Formula; Space group; Method; Result
La4PTe3; I4/mmm; r2SCAN+rVV10; "distance to the convex hull 50 meV atom⁻¹; cohesive energy (E_coh) 5.33 eV/atom; DOS at the Fermi level 0.50 per eV per atom; γ_band 9.36 mJ/(mol K²); density 6.23 g/cm3; formation energy E_f calculated with spin–orbit coupling (SOC) -1.827 eV/atom"
Pd9SrBa2; R-3m; DFT (r2SCAN); "distance to the convex hull 13 meV atom⁻¹; cohesive energy (E_coh) 4.07 eV/atom; DOS at the Fermi level 0.79 per eV per atom; γ_band 22.3 mJ/(mol K²); density 9.11 g/cm3"
Fe5V3; Im-3m; DFT (r2SCAN); "distance to the convex hull 61 meV atom⁻¹; cohesive energy (E_coh) 4.73 eV/atom; DOS at the Fermi level 0.67 per eV per atom; γ_band 12.64 mJ/(mol K²); density 7.36 g/cm3"
AuRhMgSc; F-43m; DFT (r2SCAN); "distance to the convex hull 92 meV atom⁻¹; cohesive energy (E_coh) 4.40 eV/atom; DOS at the Fermi level 0.58 per eV per atom; γ_band 5.44 mJ/(mol K²); density 9.04 g/cm3; formation energy E_f calculated with spin–orbit coupling (SOC) -0.765 eV/atom"
SrMg9Cu3; C2/m; DFT (r2SCAN); "distance to the convex hull 58 meV atom⁻¹; cohesive energy (E_coh) 2.26 eV/atom; DOS at the Fermi level 0.45 per eV per atom; γ_band 13.8 mJ/(mol K²); density 3.07 g/cm3"
Ce3K2S6; C2/m; r2SCAN+rVV10; "distance to the convex hull 30 meV atom⁻¹; cohesive energy (E_coh) 5.13 eV/atom; DOS at the Fermi level 1.25 per eV per atom; γ_band 32.5 mJ/(mol K²); density 3.50 g/cm3"
PtFe2O; C2; DFT (r2SCAN); "distance to the convex hull 380 meV atom⁻¹; cohesive energy (E_coh) 4.98 eV/atom; DOS at the Fermi level 0.30 per eV per atom; γ_band 2.84 mJ/(mol K²); density 9.85 g/cm3; formation energy E_f calculated with spin–orbit coupling (SOC) -0.501 eV/atom"
La5Ni2Sb; I4/mcm; DFT (r2SCAN); "distance to the convex hull 43 meV atom⁻¹; cohesive energy (E_coh) 4.45 eV/atom; DOS at the Fermi level 0.89 per eV per atom; γ_band 16.80 mJ/(mol K²); density 6.83 g/cm3; formation energy E_f calculated with spin–orbit coupling (SOC) -0.517 eV/atom"
V2RuRh3; P2/m; DFT (r2SCAN); "distance to the convex hull 68 meV atom⁻¹; cohesive energy (E_coh) 5.65 eV/atom; DOS at the Fermi level 0.78 per eV per atom; γ_band 11.04 mJ/(mol K²); density 10.51 g/cm3"
PaCs8O6; R-3; r2SCAN+rVV10; "distance to the convex hull 0.0 meV atom⁻¹; cohesive energy (E_coh) 3.95 eV/atom; DOS at the Fermi level 0.13 per eV per atom; γ_band 4.7 mJ/(mol K²); density 4.43 g/cm3; formation energy E_f calculated with spin–orbit coupling (SOC) -1.944 eV/atom"
Cu9Zn2Ga; P4/mmm; DFT (r2SCAN); "distance to the convex hull 5 meV atom⁻¹; cohesive energy (E_coh) 3.48 eV/atom; DOS at the Fermi level 0.27 per eV per atom; γ_band 7.7 mJ/(mol K²); density 8.91 g/cm3"
Rh6ZrGe3P; P-6m2; DFT (r2SCAN); "distance to the convex hull 32 meV atom⁻¹; cohesive energy (E_coh) 5.59 eV/atom; DOS at the Fermi level 0.45 per eV per atom; γ_band 11.7 mJ/(mol K²); density 9.83 g/cm3"
Al2ZnRh4Sc; P4/mmm; DFT (r2SCAN); "distance to the convex hull 0.0 meV atom⁻¹; cohesive energy (E_coh) 5.33 eV/atom; DOS at the Fermi level 0.18 per eV per atom; γ_band 3.36 mJ/(mol K²); density 8.56 g/cm3"
Y4AsTe3; Cmmm; r2SCAN+rVV10; "distance to the convex hull 18 meV atom⁻¹; cohesive energy (E_coh) 5.16 eV/atom; DOS at the Fermi level 0.42 per eV per atom; γ_band 7.84 mJ/(mol K²); density 6.05 g/cm3; formation energy E_f calculated with spin–orbit coupling (SOC) -1.658 eV/atom"
Sr6Pd3Ga; P21/m; DFT (r2SCAN); "distance to the convex hull 82 meV atom⁻¹; cohesive energy (E_coh) 3.02 eV/atom; DOS at the Fermi level 0.53 per eV per atom; γ_band 12.5 mJ/(mol K²); density 4.41 g/cm3"
ScHfMo4; F-43m; DFT (r2SCAN); "distance to the convex hull 11 meV atom⁻¹; cohesive energy (E_coh) 5.56 eV/atom; DOS at the Fermi level 0.72 per eV per atom; γ_band 10.14 mJ/(mol K²); density 9.35 g/cm3; formation energy E_f calculated with spin–orbit coupling (SOC) -0.072 eV/atom"
GaPtFeMn; Imm2; DFT (r2SCAN); "distance to the convex hull 128 meV atom⁻¹; cohesive energy (E_coh) 4.47 eV/atom; DOS at the Fermi level 0.37 per eV per atom; γ_band 3.44 mJ/(mol K²); density 11.17 g/cm3; formation energy E_f calculated with spin–orbit coupling (SOC) -0.361 eV/atom"
NpLi3Ge2Se6; C2/m; DFT (r2SCAN); "distance to the convex hull 91 meV atom⁻¹; cohesive energy (E_coh) 3.67 eV/atom; DOS at the Fermi level 0.30 per eV per atom; γ_band 8.5 mJ/(mol K²); density 5.57 g/cm3; formation energy E_f calculated with spin–orbit coupling (SOC) -0.996 eV/atom"
GaCoY; Pnma; DFT (r2SCAN); "distance to the convex hull 52 meV atom⁻¹; cohesive energy (E_coh) 4.35 eV/atom; DOS at the Fermi level 0.59 per eV per atom; γ_band 4.17 mJ/(mol K²); density 6.62 g/cm3"
Al6Ru5Fe; Immm; DFT (r2SCAN); "distance to the convex hull 0.0 meV atom⁻¹; cohesive energy (E_coh) 5.49 eV/atom; DOS at the Fermi level 0.29 per eV per atom; γ_band 8.2 mJ/(mol K²); density 7.52 g/cm3"
AgPt4Pd2; C2/m; DFT (r2SCAN); "distance to the convex hull 40 meV atom⁻¹; cohesive energy (E_coh) 4.84 eV/atom; DOS at the Fermi level 1.39 per eV per atom; γ_band 22.96 mJ/(mol K²); density 16.98 g/cm3; formation energy E_f calculated with spin–orbit coupling (SOC) -0.014 eV/atom"
In2CoMg6; P-62m; DFT (r2SCAN); "distance to the convex hull 74 meV atom⁻¹; cohesive energy (E_coh) 2.22 eV/atom; DOS at the Fermi level 0.38 per eV per atom; γ_band 8.01 mJ/(mol K²); density 3.87 g/cm3"
Bi2In2Au3; C2/m; r2SCAN+rVV10; "distance to the convex hull 108 meV atom⁻¹; cohesive energy (E_coh) 3.17 eV/atom; DOS at the Fermi level 0.37 per eV per atom; γ_band 6.09 mJ/(mol K²); density 11.94 g/cm3; formation energy E_f calculated with spin–orbit coupling (SOC) -0.033 eV/atom"
AlGa; I41/amd; DFT (r2SCAN); "distance to the convex hull 95 meV atom⁻¹; cohesive energy (E_coh) 3.12 eV/atom; DOS at the Fermi level 0.37 per eV per atom; γ_band 1.72 mJ/(mol K²); density 4.85 g/cm3"